Formula & Space group & Case & Theory & Remark & Highest zone-center phonon frequency [cm-1] \\
\hline
rhombohedral In$_{2}$Al$_{5}$As$_{4}$P$_{3}$ & R3m & -0.5% biaxial strain in the (0001) plane & DFT (r2SCAN) & without LO-TO splitting & 451 \\
Sr2SbSnP & P21/m & - & DFT (PBEsol) & without LO-TO splitting & 288 \\
triclinic CF$_{5}$NS$_{2}$ & P$\bar{1}$ & at 1 GPa & rVV10 & without LO-TO splitting & 1877 \\
trigonal BaSbAsO$_{6}$ & P312 & - & SevenNet-l3i5+D3(BJ) (machine-learned potential) & without LO-TO splitting & 678 \\
LaTiPt2Zn & I-4m2 & +2.25% biaxial strain in the (100) plane & SevenNet-l3i5 (machine-learned potential) & without LO-TO splitting & 196 \\
tetragonal La$_{2}$ScInO & P4/mmm & - & DFT (PBEsol) & without LO-TO splitting & 378 \\
SrYAgSSe2 & Cmcm & - & DFT (r2SCAN) & without LO-TO splitting & 252 \\
tetragonal FePt$_{2}$Ag & P4/mmm & - & EAM (force field) & without LO-TO splitting & 246 \\
trigonal Ga$_{2}$Al$_{4}$P$_{3}$As$_{3}$ & P3m1 & - & PET-MAD-S 1.6 (machine-learned potential) & without LO-TO splitting & 459 \\
tetragonal Hf$_{3}$Si$_{2}$ & P4/mbm & - & DFT (r2SCAN) & without LO-TO splitting & 418 \\
hexagonal ordered Ba$_{0.25}$Ca$_{0.75}$Se & P6$_{3}$/mmc & - & r2SCAN+rVV10 & without LO-TO splitting & 256 \\
rhombohedral MgCdZn$_{3}$Se$_{5}$ & R3m & on the lattice of MgCdZn3S5 & DFT (PBEsol) & without LO-TO splitting & 385 \\